First-principles data

Ir3PdBa2O12 [#166] was studied in r2SCAN meta-GGA, where its bare plasma frequency ωpl equals 1.34 eV, its rms electron group velocity at EF equals 1.86 ×10⁵ m/s, its ρλ equals 54.3 ×10⁻¹⁶ Ω m², its ħω_p,min equals 1.14 eV, its maximum plasma frequency equals 1.67 eV and its ρ × λ (best axis) equals 37.5 ×10⁻¹⁶ Ω m².
TiCe3Li3S8 [#166] was studied in r2SCAN meta-GGA, where its bare plasma frequency ωpl equals 0.39 eV, its rms electron group velocity at EF equals 0.67 ×10⁵ m/s, its ρλ equals 329 ×10⁻¹⁶ Ω m², its ħω_p,min equals 0.13 eV, its maximum plasma frequency equals 0.47 eV and its ρ × λ (best axis) equals 237 ×10⁻¹⁶ Ω m².
Ca2YIn3 [P4/mmm] was studied in r2SCAN meta-GGA, where its bare plasma frequency ωpl equals 4.58 eV, its rms electron group velocity at EF equals 7.60 ×10⁵ m/s, its ρλ equals 19.1 ×10⁻¹⁶ Ω m², its ħω_p,min equals 3.91 eV, its maximum plasma frequency equals 4.88 eV and its ρ × λ (best axis) equals 16.8 ×10⁻¹⁶ Ω m².
Y3ScC2 [C2/m] was studied in r²SCAN+rVV10, where its bare plasma frequency ωpl equals 2.03 eV, its rms electron group velocity at EF equals 2.90 ×10⁵ m/s, its ρλ equals 36.1 ×10⁻¹⁶ Ω m², its ħω_p,min equals 1.27 eV, its maximum plasma frequency equals 2.50 eV and its ρ × λ (best axis) equals 24.2 ×10⁻¹⁶ Ω m².
InNi3Mg2 [#194] was studied in r2SCAN meta-GGA, where its bare plasma frequency ωpl equals 4.49 eV, its rms electron group velocity at EF equals 4.60 ×10⁵ m/s, its ρλ equals 11.7 ×10⁻¹⁶ Ω m², its ħω_p,min equals 3.63 eV, its maximum plasma frequency equals 5.84 eV and its ρ × λ (best axis) equals 6.92 ×10⁻¹⁶ Ω m².
BaCaMgAu2 [I-4m2] was studied in r2SCAN meta-GGA, where its bare plasma frequency ωpl equals 3.77 eV, its rms electron group velocity at EF equals 4.80 ×10⁵ m/s, its ρλ equals 18.5 ×10⁻¹⁶ Ω m², its ħω_p,min equals 3.66 eV, its maximum plasma frequency equals 3.82 eV and its ρ × λ (best axis) equals 17.8 ×10⁻¹⁶ Ω m².
InAu5Cu2 [#139] was studied in r2SCAN meta-GGA, where its bare plasma frequency ωpl equals 7.15 eV, its rms electron group velocity at EF equals 10.8 ×10⁵ m/s, its ρλ equals 10.8 ×10⁻¹⁶ Ω m², its ħω_p,min equals 7.10 eV, its maximum plasma frequency equals 7.18 eV and its ρ × λ (best axis) equals 10.7 ×10⁻¹⁶ Ω m².
BiPb2Eu [#123] was studied in r²SCAN+rVV10, where its bare plasma frequency ωpl equals 5.39 eV, its rms electron group velocity at EF equals 7.32 ×10⁵ m/s, its ρλ equals 13.6 ×10⁻¹⁶ Ω m², its ħω_p,min equals 4.80 eV, its maximum plasma frequency equals 6.41 eV and its ρ × λ (best axis) equals 10.3 ×10⁻¹⁶ Ω m².